Calculated properties

- PdPt3Ni4Ge2Si2 (I4mm): DFT-PBEsol unit-cell volume (24 atoms) 310.6 Å³
- orthorhombic ScBN₂ (Pmmn): DFT-PBE unit-cell volume (Z = 2) 78.28 Å³, volume per atom 9.785 Å³
- trigonal Ga₃B₃N₅P (P3m1): r2SCAN+rVV10 unit-cell volume 117.8 Å³, number of atoms in the cell 12
- NaLiSiB3 (R-3m): DFT-r2SCAN unit-cell volume (hexagonal axes, 36 atoms) 500.8 Å³
- NaCuSb2S4 (Pmn21): r2SCAN+rVV10 unit-cell volume 371.7 Å³, number of atoms in the cell 16
- beta-ZrSi (Cmcm): DFT-r2SCAN unit-cell volume 141.0 Å³, number of formula units Z 4
- orthorhombic ZrHf₂O₆ (Pmn2₁): DFT-r2SCAN unit-cell volume (18 atoms) 202.0 Å³
- trigonal CrTiN₂ (P3m1): PET-OMat-S (machine-learned potential) unit-cell volume 45.73 Å³, number of formula units Z 1